Simulation summary

| Formula | Symmetry | Method | Result |
|---|---|---|---|
| magnesium plutonium nitride MgPuN2 | C2/m | r²SCAN | cohesive energy 4.88 eV/atom; density 9.07 g/cm³; formation energy with spin-orbit coupling -1.288 eV/atom |
| potassium yttrium neptunium telluride K2YNpTe4 | P2/m | r²SCAN+rVV10 | cohesive energy 4.19 eV/atom; density 5.29 g/cm³; formation energy with spin-orbit coupling -1.513 eV/atom |
| Ti-V-Ni compound Ti5VNi4 | Pmma | r²SCAN | cohesive energy 4.96 eV/atom; density 6.34 g/cm³ |
| Ba-Cu-Ag compound Ba6CuAg | P-31c | r²SCAN | cohesive energy 2.40 eV/atom; density 3.83 g/cm³ |
| Na3H2F | I4/mmm | AFQMC | cohesive energy 2.680 eV/atom |
| KNaPuSe3 | P21/m | r²SCAN+rVV10 | cohesive energy 3.83 eV/atom; density 5.35 g/cm³; formation energy with spin-orbit coupling -1.535 eV/atom |
| V-Cr-Ga compound V3Cr3Ga2 | Pmm2 | r²SCAN | cohesive energy 3.87 eV/atom; density 6.90 g/cm³ |
| ordered K0.5Li0.5NpTe2 | Cmcm | r²SCAN+rVV10 | cohesive energy 4.15 eV/atom; density 6.34 g/cm³ |
| Ba-Sr-In compound Ba2SrIn | P4/mmm | r²SCAN | cohesive energy 2.36 eV/atom; density 3.94 g/cm³ |
| Ba15Sr4Ca | P4/mmm | r²SCAN | cohesive energy 1.98 eV/atom; density 3.29 g/cm³ |
| sodium uranium neptunium nitride Na2UNpN4 | P2/m | r²SCAN | cohesive energy 5.09 eV/atom; density 8.03 g/cm³; formation energy with spin-orbit coupling -1.237 eV/atom |
| AgI4 | P1 | r²SCAN+rVV10 | cohesive energy 1.89 eV/atom; density 5.29 g/cm³; formation energy with spin-orbit coupling -0.084 eV/atom |
| rubidium lithium neptunium chloride Rb2LiNpCl6 | Fm-3m | r²SCAN+rVV10 | cohesive energy 3.94 eV/atom; density 3.67 g/cm³; formation energy with spin-orbit coupling -2.315 eV/atom |
| cesium yttrium sulfide Cs6YS4 | P63mc | r²SCAN+rVV10 | cohesive energy 3.41 eV/atom; density 3.75 g/cm³ |
| gadolinium neptunium oxide GdNpO4 | P4/mmm | r²SCAN | cohesive energy 6.85 eV/atom; density 9.88 g/cm³; formation energy with spin-orbit coupling -3.577 eV/atom |
| FH2RbSr | P4/mmm | AFQMC | cohesive energy 3.097 eV/atom |
| ordered V3Sn0.75Ge0.25 | Pmmm | r²SCAN | cohesive energy 4.53 eV/atom; density 7.25 g/cm³; formation energy with spin-orbit coupling -0.174 eV/atom |
| barium platinum phosphide Ba6PtP | C2/m | r²SCAN+rVV10 | cohesive energy 3.46 eV/atom; density 4.21 g/cm³; formation energy with spin-orbit coupling -0.570 eV/atom |
| actinium platinum plutonium oxide AcPtPuO6 | P-31c | r²SCAN | cohesive energy 5.72 eV/atom; density 9.09 g/cm³; formation energy with spin-orbit coupling -2.494 eV/atom |
| Sr-Ga-Al compound Sr3GaAl | Pmmn | r²SCAN | cohesive energy 2.60 eV/atom; density 3.17 g/cm³ |
| Ba5Sr3 | Cmmm | r²SCAN | cohesive energy 1.94 eV/atom; density 3.22 g/cm³ |